DFT results

Within r2SCAN with HSE06 band edges, antisite calcium on the gallium sublattice in calcium gallate (Pna2$_{1}$, no. 33) (Wyckoff position 4a at (0.15, 0.24, 0.35), chemical potentials most favourable to the defect) is found to have a defect formation energy E^f for a mid-gap Fermi level of 1.87 eV.

InCaCsO$_{3}$ (Cmcm, no. 63) was studied in r2SCAN+SOC, where its valence-band spin-splitting energy equals 0.00 meV, its VB spin-splitting coefficient α equals 0.00 eV Å, its SOC-induced conduction-band spin splitting equals 0.00 meV and its spin-splitting coefficient α for conduction electrons equals 0.00 eV Å.

Within r2SCAN, ZnIr$_{2}$Hf (P4/mmm, no. 123) is found to have a minimum hafnium–iridium bond distance d$_{min}$ of 2.73 angstrom and a minimum iridium–zinc bond distance d$_{min}$ of 2.73 angstrom.

Recoil-free γ-ray resonance absorption by tin-119 in Sn$_{4}$RhNiSr$_{2}$ (Amm2, no. 38) was studied in r2SCAN, where its average isomer shift relative to CaSnO$_{3}$ or SnO$_{2}$ equals 1.97 mm/s.

Within r2SCAN, from the optical spectrum, Sc$_{4}$S$_{3}$ (Cmmm, no. 65) is found to have a Drude plasma energy ħω_p of 2.92 eV.

a film of Ti$_{3}$Pt$_{5}$ on 3C-SiC(110) was studied in r2SCAN, where its specific interface energy γ$_{i}$ equals 1.78 J/m2.

Within r2SCAN with HSE06 band edges, antisite fluorine on the oxygen sublattice in MoTmO$_{4}$F (C2/m, no. 12) (Wyckoff position 4i (0.26, 0, 0.45)) (remark: further charges may be stable) is found to have a PL band width W(300 K) for hole capture by the 0 state of 0.77 eV.

Within r2SCAN+SOC, conduction electrons in BiZnBa$_{2}$P (P2$_{1}$/m, no. 11) (remark: The undoped crystal's own electrons and holes change the coefficient by 10 μV/K or more up to 10¹⁹ per cm³ at 600 K and up to 10²⁰ at 900 K, and the second set's often at heavier doping and lower temperature too. Those values, of which some even have their sign reversed, hang on the gap, and on giving electrons and holes the same relaxation time. r2SCAN usually makes a gap too narrow. HSE06 gives these bands a gap of 0.64 eV) is found to have an absolute Seebeck coefficient S(T = 600 K) at doping level N = 1e+18 cm⁻³ of -46 μV K⁻¹, an absolute Seebeck coefficient S(T = 600 K) at doping level N = 1e+19 cm⁻³ of -441 μV K⁻¹, an absolute Seebeck coefficient S(T = 600 K) at doping level N = 1e+20 cm⁻³ of -274 μV K⁻¹ and an absolute Seebeck coefficient S(T = 600 K) at doping level N = 1e+21 cm⁻³ of -99 μV K⁻¹.

Ta3W3Mo2 (Immm) was studied in r2SCAN, where its σ$_{abs}$/V for a small spherical nanoparticle in water at λ = 400–700 nm equals 12 μm²/μm³ and its σ$_{abs}$/V for a small spherical nanoparticle in water at λ = 700–1350 nm equals 4.3 μm²/μm³.

Al$_{15}$ScGd$_{16}$O$_{47}$ (P1, no. 1) was studied in r2SCAN, where its cell volume per atom equals 10.6 A^3/atom.

ZrMgSe$_{3}$ (P2$_{1}$/m, no. 11) was studied in r2SCAN+rVV10, where its conduction-band effective mass equals 0.69 m_0.

Within r2SCAN, Sn$_{2}$Ag$_{4}$Ca$_{3}$ (C2/m, no. 12) is found to have a formation energy of -0.41 eV/atom.

CsSnH2Br (Cm) was studied in SOGGA, where its lowest zone-center optical phonon frequency (negative if imaginary) equals 43.26 cm-1, its mean clamped-ion dielectric constant equals 4.247 and its directionally averaged long-wavelength refractive index equals 2.061.

Ga$_{5}$Fe$_{6}$ (C2/m, no. 12) (at 600 kelvin) was studied in r2SCAN, where its percentage ratio of third-order to harmonic forces under classical thermal sampling equals 24, its percentage of the inverse lifetime of heat-carrying phonons due to four-phonon collisions equals 13 and its tunnelling contribution as a percentage of thermal conductivity equals 42.

Pd2AlSn (P4/mmm) was studied in r2SCAN, where its ε$_{2}$^inter(0.5 eV) equals 42, its ε$_{2}$^inter(0.75 eV) equals 32, its ε$_{2}$^inter(1 eV) equals 34, its ε$_{2}$^inter(1.25 eV) equals 26, its ε$_{2}$^inter(1.5 eV) equals 26 and its ε$_{2}$^inter(2 eV) equals 20.

Sn$_{2}$PdMg$_{6}$ (P$\bar{6}$2m, no. 189) was studied in r2SCAN, where its ε$_{2}$^inter(3 eV) equals 15 and its ε$_{2}$^inter(5 eV) equals 3.3.